Simulation summary

According to r2SCAN+DMFT at 600 K with no U on the anions and a fixed double counting, paramagnetic, from the conductivity under 0.5 eV, FeCoP2 (P21/c) has a ħω_p (DMFT, σ(ω) integrated from 0 to 0.5 eV) of 3.00 eV.